Q: What does r2SCAN+rVV10 give for intermetallic K3PtAu2 (Cmcm)?
A: The total spin moment per formula unit is 0.00 μB.

Q: What does r2SCAN+rVV10 give for ZnIn2Ga2As4Te (Cm)?
A: The total spin moment per formula unit is 0.00 μB.

Q: What does r2SCAN give for niobium monoxide (Pm-3m)?
A: The total spin moment per formula unit is 0.00 μB.

Task: estimate the r2SCAN result for MgAlGe (magnesium aluminum germanide) (P4/nmm).
Answer: total spin moment per formula unit 0.00 μB

Task: estimate the r2SCAN+rVV10 result for Rb2Ba2V3F12 (rubidium barium vanadium fluoride) (R-3) (remark: the magnetic order is undecided).
Answer: total spin moment per formula unit 3.00 μB

Task: estimate the r2SCAN result for nickel dioxide (Pnma).
Answer: total spin moment per formula unit 0.00 μB

Task: estimate the r2SCAN result for BaTeO3 (R3c).
Answer: total spin moment per formula unit 0.00 μB

Task: estimate the r2SCAN result for cobalt aluminide (P-6m2) (remark: another spin order may be lower).
Answer: total spin moment per formula unit 0.93 μB

Q: What does r2SCAN give for Mg2AsBr (I-42d)?
A: The total spin moment per formula unit is 0.00 μB.

Task: estimate the r2SCAN+U result for SrMnWO6 (strontium manganese tungsten oxide) (P21/c).
Answer: total spin moment per formula unit 0.00 μB

Q: What does PBE give for Li4SrBi2 (R-3m)?
A: The total spin moment per formula unit is 0.00 μB.

Q: What does r2SCAN give for CsLaS2 (cesium lanthanum sulfide) (R-3m)?
A: The total spin moment per formula unit is 0.00 μB.